formula  space group  case  experiment  method  remark  result
MnCu7  Fm-3m  dilute Sn solute  -  DFT-r2SCAN  it replaces Mn  heat of solution at saturation 0.21 eV; change of volume 7.0 Å³ per solute atom
C10H8O5  P-1  -  -  r²SCAN+rVV10  -  elastic constant (C44) 7.3 GPa; elastic constant (C55) 8.5 GPa; elastic constant (C66) 5.3 GPa; elastic constant (C14) 1.2 GPa; elastic constant (C15) -0.7 GPa; elastic constant (C16) -1.3 GPa
Ba3In2P4  C2/c  In on P's site, site 8f at 0.12 0.33 0.03, in the growth that favours it most  -  r²SCAN+rVV10 with HSE06 band edges  further charges may be stable  formation energy with Fermi level at valence band top (charge -2) 4.47 eV
(010)-oriented Ba2YbInSe5 surface  Cmc2_1, no. 36  Se-terminated, with InSe beneath  -  r²SCAN+rVV10  -  moment within spheres of topmost atoms (Yb) 0.65 μB
CuAg5Sn2  Pm, no. 6  ε_[001] = -1.5%, uniaxial  -  DFT-r2SCAN  -  density of states within about 0.2 eV of the Fermi level 0.257 states/eV per atom
Ti4MnBi2  I4/mcm  -  -  DFT-r2SCAN  -  bulk modulus 82 GPa
La3Ir4Ga7  C2/m  -  -  DFT-r2SCAN  -  states at the Fermi level per eV per atom of its element (La 5d) 0.46; states at the Fermi level per eV per atom of its element (La 4f) 0.081; states at the Fermi level per eV per atom of its element (Ir 5d) 0.48; states at the Fermi level per eV per atom of its element (Ga 4s) 0.051; states at the Fermi level per eV per atom of its element (Ga 4p) 0.32
TlIn(BO3)2  R32, no. 155  substitutional N impurity at the O site  -  r²SCAN, against HSE06's band edges  -  defect's donor level, below the conduction-band bottom 2.70 eV; defect's acceptor level, above the valence-band top 2.18 eV; depth of N's deepest level 0.80 eV
Ca7Cu17O24  Pm, no. 6  -  -  r²SCAN shifted to the HSE06 gap  -  refractive index at 589 nm (at 7° from a) 1.99; refractive index at 589 nm (nearly perpendicular to the ab plane) 2.29; refractive index at 589 nm (along b) 3.42
GaAl4Sb5  Imm2  -  Al0.8Ga0.2Sb (alloy, F-43m): band gap = 1.49 eV (300 K, cast ingot, p-type 8.6e17 to 2.8e18 cm-3, optical)  G0W0 with spin-orbit coupling  -  computed band gap 1.56 eV
Sc4Ru3Ga  R-3m, no. 166  -  -  DFT-r2SCAN  -  mean Bader charge (Sc) 1.48 e; mean Bader charge (Ru) -1.63 e; mean Bader charge (Ga) -1.04 e
Sc6NiBi2  P-62m  -  -  DFT-r2SCAN  -  colour CIELAB (L*) 70; colour CIELAB (a*) 0.00; colour CIELAB (b*) -1; colour CIELAB (C*) 1
In2Ga4NP4As  P1, no. 1  -  -  MACE-MPA-0+D3(BJ) (machine-learned potential)  -  bulk modulus 78 GPa
SrGa2Al2  I4/mmm, no. 139  -  -  DFT-r2SCAN  -  bulk modulus 61 GPa
SrNi2Ge  P6_3/mmc, no. 194  neutral interstitial Sr, 32-atom cell, μi = μi(pure element)  -  DFT-PBEsol  -  formation energy 2.72 eV
YBiTeO6  P-31c, no. 163  -  -  DFT-r2SCAN  -  nearest neighbours (Te–O) 1.94 Å; nearest neighbours (Y–O) 2.26 Å; nearest neighbours (Bi–O) 2.40 Å